DFT results

According to r²SCAN, yttrium rhodium silicide (YRh₃Si₂) (Imma, no. 74) has an electron–phonon mass-enhancement parameter λ of 0.16, a Σλ_ν/λ for the three lowest phonon branches (ν = 1–3) of 32 %, a superconducting transition temperature of 0.00 K, an anisotropic T_c of 0.00 K, a Sommerfeld constant γ including the electron-phonon factor (1 + λ) of 2.5 mJ/(K² mol of formula units) and a sum of the spin-up and spin-down DOS at the Fermi energy of 0.15 per eV per atom.
At the r²SCAN level, potassium neptunium iridium oxide (K₂NpIr₃O₁₂) (R3̄m, no. 166) shows a magnetic moment of 0.0 μ_B/atom.
According to GGA-PBEsol, lanthanum oxide (La₄O) (Pm3̄m, no. 221) has a lattice parameter along the a axis of 5.100 Å, a calculated density of 7.157 g/cc and an average nearest-neighbor distance of 2.761 Å.
At the r²SCAN level, TiRhPdAu intermetallic (Pmmm, no. 47) shows a Ti 3d partial density of states at the Fermi level per eV per Ti atom of 0.48, a Rh 4d partial density of states at the Fermi level per eV per Rh atom of 0.077, a Pd 4d partial density of states at the Fermi level per eV per Pd atom of 0.054 and an Au 5d partial density of states at the Fermi level per eV per Au atom of 0.026.
According to r²SCAN, CoPdSn₄ intermetallic (R3̄m, no. 166) has a D(E_F) of 0.33 per eV per atom.
At the r2SCAN+rVV10 level, C₁₄H₁₅IO₄S (P1̄, no. 2) shows an energy above hull (E_hull) of 216 meV atom⁻¹, a cohesive energy (E_coh) of 4.76 eV atom⁻¹, a calculated density of 1.88 g/cc and a formation energy per atom including spin-orbit coupling of -0.221 eV atom⁻¹.
At the GGA-PBEsol level, Ni₃PtAl₈ intermetallic (Pm3̄m, no. 221) (remark: doubtful) shows a highest zone-center phonon frequency of the computed cell of 371.8 1/cm.
According to r2SCAN+U, aluminum chromium fluoride (AlCrF₅) (Immm, no. 71) has an energy above hull (E_hull) of 29 meV atom⁻¹ and a calculated density of 3.45 g/cc.
At the HISS+SOC level, fergusonite lutetium niobate (C2/c, no. 15) shows a computed E_g (direct) of 6.209 eV.
At the r²SCAN level, hafnium vanadium carbide (Hf₃VC₄) (Pm3̄m, no. 221) shows a lattice parameter along the a axis of 4.539 Å.
At the r2SCAN+rVV10 level, RbKZn2Sb2 (P-3m1) shows a m_h* (ab plane) of 0.23 m_e and a hole mass parallel to the c-axis of 4.7 m_e.
At the r²SCAN level, magnesium iron ruthenium carbide (MgFe₂RuC) (P4/mmm, no. 123) shows a V/N of 12 Å3/atom.
According to GLLB-SC, lead cadmium selenide (PbCdSe₂) (Pmc2₁, no. 26) has a directional harmonic mean hole mass ⟨1/m_h*⟩⁻¹ of 0.648 m_e.
At the r²SCAN level, La2MgZn16 (R3m) shows an elastic modulus c11 of 163 GPa, an elastic modulus c12 of 51.3 GPa, an elastic modulus c13 of 40.1 GPa, an elastic modulus c33 of 165 GPa, an elastic modulus c44 of 55.3 GPa and an elastic modulus c14 of -3.4 GPa.
According to r²SCAN, Al₂Ba₄NaB₈O₁₈Br₃ (P4₂nm, no. 102) has an electron occupation of the 5p subshell per barium atom of 6.0, an occupied Ba 5p band center relative to the valence band maximum of -11.54 eV, an electron occupation of the 3p subshell per aluminum atom of 0.7, an occupied Al 3p band center relative to the valence band maximum of -4.94 eV, an electron occupation of the 2p subshell per boron atom of 1.1 and an occupied B 2p band center relative to the valence band maximum of -6.09 eV.
According to r²SCAN, the (110) surface of PdSO4 (C2/c) (ending in half a plane of Pd over 2 O) has a filled surface-state position with respect to the VB maximum of 0.11 eV, an offset of the empty surface band minimum below the bulk CBM of 0.46 eV and an isotropic surface stress f (tensile positive) of -0.1 N/m.